Computed values

At the r2SCAN level, trigonal CsPm(SO4)2 in #147 shows an effective mass of conduction electrons within the a–b plane of 1.9 mₑ and an electron effective mass along the c axis of 5.7 mₑ.

According to r2SCAN, Ca3Si9B36C in R3m has an effective mass of conduction electrons within the a–b plane of 0.46 mₑ and an electron effective mass along the c axis of 2.9 mₑ.

At the r2SCAN level, SnF3 in C2/c shows an effective electron mass along c* of 0.92 mₑ, an electron effective mass me* along the a direction of 0.98 mₑ and an electron effective mass along the b axis of 0.98 mₑ.

According to r2SCAN+rVV10, monoclinic Cs3PrNd2Te6 in #12 has an electron effective mass along the b axis of 0.42 mₑ, an electron effective mass me* along the a direction of 0.42 mₑ and an effective electron mass along c* of 0.64 mₑ.

According to r2SCAN, Cu2GaAlSe4 in I-42m has an effective mass of conduction electrons within the a–b plane of 0.13 mₑ and an electron effective mass along the c axis of 0.16 mₑ.

According to r2SCAN, Na3ScNp2S6 in C2/m has an electron effective mass along the b axis of 0.34 mₑ, an electron effective mass me* along the a direction of 0.38 mₑ and an effective electron mass along c* of 0.89 mₑ.

At the r2SCAN+rVV10 level, rhombohedral Cs3Y3ZrS8 in #166 shows an effective mass of conduction electrons within the a–b plane of 0.58 mₑ and an electron effective mass along the c axis of 0.93 mₑ.

According to r2SCAN+rVV10, rhombohedral Rb3TaPo3Se in #160 has an effective mass of conduction electrons within the a–b plane of 0.90 mₑ and an electron effective mass along the c axis of 2.1 mₑ.